Computed values

crystal & space group & case & theory & remark & result \\
\hline
CoSb$_3$ & - & - & r²SCAN & - & relative volume change upon formation from the pure elements -11.9 %; ΔH$_f$ -57.6 kJ/mol; E(compound) − E(competing phases) -28.8 kJ/mol; Young's modulus 160 GPa; K 92 GPa; G 66 GPa \\
BaSr$_2$As$_6$ & No. 65 & - & r2SCAN+rVV10 & - & E_above_hull 117 meV atom⁻¹; E$_{coh}$ 3.57 eV atom⁻¹; N(E$_F$) 0.30 per eV per atom; unrenormalized Sommerfeld coefficient γ$_0$ 6.30 mJ/(mol K²); density 5.21 g/cm^3 \\
zinc azide (Zn(N$_3$)$_2$) & No. 5 & - & r²SCAN & - & heat capacity at constant volume (50 K) 33.6 J/(mol K); heat capacity at constant volume (100 K) 64.4 J/(mol K); heat capacity at constant volume (200 K) 97.3 J/(mol K); heat capacity at constant volume (298 K) 115.5 J/(mol K); heat capacity at constant volume (600 K) 142.8 J/(mol K); heat capacity at constant volume (1000 K) 158.2 J/(mol K) \\
InGeF7 & P21 & - & r²SCAN & - & heat capacity at constant volume (50 K) 31.5 J/(mol K); heat capacity at constant volume (100 K) 83.7 J/(mol K); heat capacity at constant volume (200 K) 150.3 J/(mol K); heat capacity at constant volume (298 K) 181.8 J/(mol K); heat capacity at constant volume (600 K) 211.5 J/(mol K); heat capacity at constant volume (1000 K) 219.6 J/(mol K) \\
vanadium monoboride (VB) & No. 62 & - & PBEsol+DMFT & - & linear specific heat coefficient γ 1.438 mJ/(mol K²) \\
YAgGe & No. 216 & - & r²SCAN & - & E_above_hull 209 meV atom⁻¹; E$_{coh}$ 4.13 eV atom⁻¹; N(E$_F$) 0.08 per eV per atom; unrenormalized Sommerfeld coefficient γ$_0$ 0.57 mJ/(mol K²); density 6.57 g/cm^3 \\
MoBO3 & R-3c & - & harmonic phonons (r2SCAN, with PBEsol+U's Born charges) & - & first phonon band gap edge ratio from r2SCAN (upper/lower, 1 when there is no gap) 1.19; r2SCAN-calculated energy of zero-point motion 100.6 meV atom⁻¹; vib. entropy (298 K, r2SCAN) 67.5 J/(mol K); harmonic heat capacity C$_V$ at 298 K (r2SCAN) 77.0 J/(mol K) \\
ordered Hf$_{0.5}$Ti$_{0.5}$Ni$_2$Al & No. 187 & - & r²SCAN & - & E_above_hull 35 meV atom⁻¹; E$_{coh}$ 5.21 eV atom⁻¹; N(E$_F$) 0.65 per eV per atom; unrenormalized Sommerfeld coefficient γ$_0$ 6.08 mJ/(mol K²); density 7.85 g/cm^3; energy of formation including the spin-orbit interaction -0.611 eV atom⁻¹ \\
Sc$_2$W$_3$GeSi$_3$ & No. 62 & element: Ge & a learned potential, harmonic, at constant volume, on a structure that the potential relaxed and DFT didn't & - & harmonic heat capacity at 298 K by a learned potential 198.0 J/(mol K) \\
ordered YCu$_2$Sn$_{0.5}$Ge$_{1.5}$ & No. 115 & - & r²SCAN & - & E_above_hull 48 meV atom⁻¹; E$_{coh}$ 4.34 eV atom⁻¹; N(E$_F$) 0.33 per eV per atom; unrenormalized Sommerfeld coefficient γ$_0$ 3.95 mJ/(mol K²); density 7.24 g/cm^3; energy of formation including the spin-orbit interaction -0.469 eV atom⁻¹ \\
ZrPd$_6$Au$_5$ & No. 65 & - & r²SCAN & - & E_above_hull 0.0 meV atom⁻¹; E$_{coh}$ 4.33 eV atom⁻¹; N(E$_F$) 0.34 per eV per atom; unrenormalized Sommerfeld coefficient γ$_0$ 9.7 mJ/(mol K²); density 14.51 g/cm^3; energy of formation including the spin-orbit interaction -0.387 eV atom⁻¹ \\
Ba2YO4 & I4/mmm & - & r²SCAN & - & E_above_hull 117 meV atom⁻¹; E$_{coh}$ 5.71 eV atom⁻¹; N(E$_F$) 0.56 per eV per atom; unrenormalized Sommerfeld coefficient γ$_0$ 9.17 mJ/(mol K²); density 5.52 g/cm^3 \\
Ti$_8$Ni$_3$Ag & No. 123 & - & r²SCAN & - & E_above_hull 0.0 meV atom⁻¹; E$_{coh}$ 4.75 eV atom⁻¹; N(E$_F$) 0.62 per eV per atom; unrenormalized Sommerfeld coefficient γ$_0$ 17.6 mJ/(mol K²); density 6.10 g/cm^3 \\
Nb$_{14}$MoAl & No. 123 & - & r²SCAN & - & E_above_hull 33 meV atom⁻¹; E$_{coh}$ 6.26 eV atom⁻¹; N(E$_F$) 1.11 per eV per atom; unrenormalized Sommerfeld coefficient γ$_0$ 41.8 mJ/(mol K²); density 8.33 g/cm^3 \\
YNiB4 & Cmmm & - & r²SCAN & - & E_above_hull 66 meV atom⁻¹; E$_{coh}$ 6.16 eV atom⁻¹; N(E$_F$) 0.33 per eV per atom; unrenormalized Sommerfeld coefficient γ$_0$ 4.68 mJ/(mol K²); density 5.49 g/cm^3 \\
TaIr$_4$Al$_3$ & No. 123 & - & r²SCAN & - & E_above_hull 0.0 meV atom⁻¹; E$_{coh}$ 6.89 eV atom⁻¹; N(E$_F$) 0.21 per eV per atom; unrenormalized Sommerfeld coefficient γ$_0$ 3.92 mJ/(mol K²); density 15.3 g/cm^3; energy of formation including the spin-orbit interaction -0.960 eV atom⁻¹ \\
Nb$_2$Co$_2$Pt & No. 127 & - & r²SCAN & - & E_above_hull 21 meV atom⁻¹; E$_{coh}$ 5.91 eV atom⁻¹; N(E$_F$) 0.45 per eV per atom; unrenormalized Sommerfeld coefficient γ$_0$ 5.35 mJ/(mol K²); density 11.71 g/cm^3; energy of formation including the spin-orbit interaction -0.313 eV atom⁻¹ \\
TiFe$_4$Sn & No. 216 & - & r²SCAN & - & E_above_hull 6 meV atom⁻¹; E$_{coh}$ 4.55 eV atom⁻¹; N(E$_F$) 0.36 per eV per atom; unrenormalized Sommerfeld coefficient γ$_0$ 5.04 mJ/(mol K²); density 7.81 g/cm^3; energy of formation including the spin-orbit interaction -0.116 eV atom⁻¹ \\
YRhPdAu & No. 47 & - & r²SCAN & - & E_above_hull 9 meV atom⁻¹; E$_{coh}$ 5.03 eV atom⁻¹; N(E$_F$) 0.52 per eV per atom; unrenormalized Sommerfeld coefficient γ$_0$ 4.88 mJ/(mol K²); density 11.81 g/cm^3; energy of formation including the spin-orbit interaction -0.763 eV atom⁻¹ \\
MoPt & No. 123 & - & GGA-PBEsol & - & 298.15 K entropy 71.66 J/(mol K) \\
IrCoGe2 & Fm-3m & (110) surface, 6.3 Å film & PBEsol+DMFT & - & linear specific heat coefficient γ 11.692 mJ/(mol K²) \\
Ba$_2$Mg$_3$AgBi$_4$ & No. 115 & - & r2SCAN+rVV10 & - & E_above_hull 129 meV atom⁻¹; E$_{coh}$ 2.92 eV atom⁻¹; N(E$_F$) 0.23 per eV per atom; unrenormalized Sommerfeld coefficient γ$_0$ 5.5 mJ/(mol K²); density 6.94 g/cm^3; energy of formation including the spin-orbit interaction -0.575 eV atom⁻¹ \\
Sr4PtAu3 & Pmm2 & - & r²SCAN & - & E_above_hull 6 meV atom⁻¹; E$_{coh}$ 3.73 eV atom⁻¹; N(E$_F$) 0.48 per eV per atom; unrenormalized Sommerfeld coefficient γ$_0$ 8.96 mJ/(mol K²); density 8.23 g/cm^3; energy of formation including the spin-orbit interaction -0.824 eV atom⁻¹ \\
KRh$_2$Se$_4$ & No. 10 & - & r2SCAN+rVV10 & - & E_above_hull 72 meV atom⁻¹; E$_{coh}$ 4.00 eV atom⁻¹; N(E$_F$) 0.78 per eV per atom; unrenormalized Sommerfeld coefficient γ$_0$ 12.88 mJ/(mol K²); density 5.30 g/cm^3 \\
VMoSb$_4$ & No. 8 & - & PBEsol+DMFT & - & linear specific heat coefficient γ 11.796 mJ/(mol K²) \\
ordered In$_{0.75}$Ga$_{0.25}$ & No. 225 & - & r²SCAN & - & E$_{coh}$ 2.42 eV atom⁻¹; N(E$_F$) 0.46 per eV per atom; unrenormalized Sommerfeld coefficient γ$_0$ 1.08 mJ/(mol K²); density 7.00 g/cm^3 \\
Zr$_2$InSb$_3$ & No. 115 & - & r²SCAN & - & E_above_hull 43 meV atom⁻¹; E$_{coh}$ 4.15 eV atom⁻¹; N(E$_F$) 0.35 per eV per atom; unrenormalized Sommerfeld coefficient γ$_0$ 4.98 mJ/(mol K²); density 7.64 g/cm^3; energy of formation including the spin-orbit interaction -0.586 eV atom⁻¹ \\
amorphous Ni-Al-P (20 at.% Al and 16 at.% P, balance Ni) & - & - & r²SCAN & a learned potential made the glass & vibrational entropy at 300 K 3.32 k_B per atom; zero-point energy 42.1 meV atom⁻¹ \\
Sc$_2$Ir$_3$Si & No. 166 & - & r²SCAN & - & E_above_hull 29 meV atom⁻¹; E$_{coh}$ 6.73 eV atom⁻¹; N(E$_F$) 0.55 per eV per atom; unrenormalized Sommerfeld coefficient γ$_0$ 7.80 mJ/(mol K²); density 12.08 g/cm^3; energy of formation including the spin-orbit interaction -1.041 eV atom⁻¹ \\
Cu$_{12}$Ga$_3$Si & No. 123 & - & r²SCAN & - & E_above_hull 18 meV atom⁻¹; E$_{coh}$ 3.83 eV atom⁻¹; N(E$_F$) 0.28 per eV per atom; unrenormalized Sommerfeld coefficient γ$_0$ 10.7 mJ/(mol K²); density 8.64 g/cm^3 \\
Zn$_3$ZrS$_5$ & No. 31 & - & PET-MAD, harmonic, on a structure that the potential relaxed and DFT didn't & - & edge ratio ν$_{high}$/ν$_{low}$ of the lowest-lying vibrational band gap predicted by an ML potential (1 for a gapless spectrum) 1; zero-point energy from a machine-learned potential 39.3 meV atom⁻¹; vibrational entropy at 298 K by a learned potential 262.8 J/(mol K) \\
Sc$_2$Ru$_6$BC & No. 225 & - & r²SCAN & - & E_above_hull 80 meV atom⁻¹; E$_{coh}$ 6.28 eV atom⁻¹; N(E$_F$) 0.90 per eV per atom; unrenormalized Sommerfeld coefficient γ$_0$ 21.3 mJ/(mol K²); density 8.80 g/cm^3 \\